DFT results

Crystal & Space group & Theory & Result \\
\hline
SrMg$_{4}$Fe$_{3}$P$_{16}$O$_{48}$ & P$\bar{1}$, no. 2 & r2SCAN+U & unit cell volume (Z = 1) 897.1 Å³ \\
KH$_{2}$PO$_{2}$ & C2/c, no. 15 & PBE & cell volume (24 atoms) 371.8 Å³ \\
Y3Ni2Ge3 & Cmcm & r2SCAN & cell volume 607.4 Å³; number of atoms in the cell 32 \\
Rb$_{2}$SCl$_{4}$Br$_{2}$ & I4/mmm, no. 139 & r2SCAN & cell volume V 519.8 Å³; number of atoms in the cell 18 \\
HfNb$_{2}$N & Cmc2$_{1}$, no. 36 & PBEsol & volume of the unit cell 243.6 Å³; number of atoms in the cell 16 \\
TiV$_{2}$TaSi$_{4}$ & Pmm2, no. 25 & PBEsol & unit cell volume 111.8 Å³; number of atoms in the cell 8; volume per atom 13.98 Å³ \\
Ti$_{2}$Sn & P6$_{3}$/mmc, no. 194 & PBEsol & conventional cell volume (6 atoms) 106.2 Å³ \\
Sc$_{3}$InO$_{6}$ & R$\bar{3}$, no. 148 & r2SCAN & unit cell volume (hexagonal axes) 736.6 Å³; number of atoms in the cell 60 \\